brownmillerite In2O5Sr2 (Ima2) by r2SCAN => largest electro-optic tensor element r_ij 2.91 pm/V, (n³r)_max 21.7 pm/V, maximum electro-optic figure of merit n³r/ε (ε along the field) 1.38 pm/V
AlGa2PdY (I-4m2) by r2SCAN => average Bader volume of Y 16.2 Å3, average Bader volume of Pd 22.2 Å3, average Bader volume of Ga 21.3 Å3, average Bader volume of Al 9.5 Å3
BiMg3Pd4 (R-3m) by r2SCAN => lightness in the CIE L*a*b* color space 78, a* 5, CIELAB b* 6, C* 8
Sc4FeSb (C2/c) by r2SCAN => bulk modulus B 64 GPa
zinc blende TeZn, on the r2SCAN+rVV10 structure by r2SCAN0 => calculated energy band gap 3.29 eV; vs lab value: band gap = 2.26 eV (bulk)
B1 AlP by r2SCAN (remark: doubtful) => N(E) within ~0.4 eV of E_F 0.253 states/eV per atom
Sr2ZrO4 (Pbam), Cl on O's site, site 4g at 0.21 0.05 0, in the growth that favours it most by r2SCAN with HSE06 band edges (remark: further charges may be stable) => defect formation energy with E_F halfway between the VBM and CBM -0.24 eV
In11Te89 glass (at.%) by r2SCAN+rVV10 (remark: a learned potential made the glass) => density 5.726 g/cm^3, Young's modulus 19.561 GPa, mean number of nearest neighbours 2.618, average nearest-neighbor bond length 2.866 Å, ΔE_form 0.008 eV/atom